Simulation summary

crystal, space group, method, result
Ti3BeN, Cmcm, r2SCAN meta-GGA, unit-cell volume (Z = 4) 250.8 Å³
VCrAs₂, P3̄m1, PET-OMat-S (machine-learned potential), unit-cell volume (4 atoms) 63.33 Å³; volume per atom 15.83 Å³
CuPtW, P4/nmm, HSE06 hybrid DFT, unit-cell volume 85.50 Å³; number of atoms in the cell 6
cubic LaH₂, -, PET-OMat-S (machine-learned potential), unit-cell volume (Z = 4) 180.6 Å³
GaW₂Ta, P4/mmm, DFT (PBEsol), unit-cell volume 63.32 Å³; number of formula units Z 1; volume per atom 15.83 Å³
AlScN₂, P3m1, DFT (PBE), unit-cell volume 50.24 Å³; number of formula units Z 1
TiZrCaSrO₆, P4̄2₁m, rigid-ion Morse (force field), unit-cell volume 254.4 Å³; number of formula units Z 2; volume per atom 12.72 Å³
BiPt₂Pd₈, C2/m, r2SCAN meta-GGA, unit-cell volume (Z = 2) 345.6 Å³
Bi₂ZrSr, R3̄m, DFT (PBEsol), unit-cell volume (hexagonal axes) 371.1 Å³; number of formula units Z 3
CrRu3, Pmmn, MACE-MPA-0 (machine-learned potential), unit-cell volume (Z = 2) 108.0 Å³
In₂ScGaN₄, Cm, PET-OMAD-S (machine-learned potential), unit-cell volume 183.7 Å³; number of formula units Z 2
Mn₂SmBaO₅, P4/mmm, HSE06 hybrid DFT, unit-cell volume 119.3 Å³; number of atoms in the cell 9
NbPt4, I4/m, r2SCAN+SOC, unit-cell volume (Z = 2) 155.9 Å³
Be₂Ni₅Ta, P4/mmm, r2SCAN meta-GGA, unit-cell volume 83.04 Å³; number of formula units Z 1
PdBaTe, I4₁md, HSE06 hybrid DFT, unit-cell volume (Z = 4) 353.9 Å³; volume per atom 29.49 Å³
TaSrNaSiO₆, F4̄3m, r2SCAN meta-GGA, unit-cell volume 429.6 Å³; number of atoms in the cell 40